| compound | symmetry | theory | electron effective mass [m₀] |
|---|---|---|---|
| CsK3NaH5 | Cm, No. 8 | DFT (PBEsol) | 0.60 |
| TlCrHfSe4 | P2/m, No. 10 | r2SCAN+rVV10 | 0.39 |
| PbRu2O6 | P-31m, No. 162 | DFT (r2SCAN) | 1.20 |
| Zn2CoO4 | P4122, No. 91 | r2SCAN+U | 8.10 |
| Ba3MnGe2O8 | P-3m1, No. 164 | r2SCAN+U | 0.40 |
| strontium manganese trioxide (SrMnO3) | P63mc, No. 186 | r2SCAN+U | 3.60 |
| AuAlS2 | R-3m | rev-vdW-DF2 | 0.31 |
| SrB2C2 | I4/mcm, No. 140 | r2SCAN+rVV10 | 0.83 |
| FrCs3I4 | Cmmm, No. 65 | DFT (PBEsol) | 0.33 |
| ZnNiScO4 | C2/c | r2SCAN+U | 1.60 |
| Tl5AuCl4 | I4/m, No. 87 | r2SCAN+rVV10 | 0.17 |
| K4SeTe | R-3m | DFT (r2SCAN) | 0.33 |
| strontium trisulfide (SrS3) | P-421m, No. 113 | DFT (r2SCAN) | 0.89 |
| Ca3MgBr2Cl6 | C2/m | r2SCAN+rVV10 | 0.63 |
| BaAg2F8 | I-4, No. 82 | DFT (r2SCAN) | 15.00 |
| SrZrSb2O8 | Cmmm, No. 65 | DFT (r2SCAN) | 0.36 |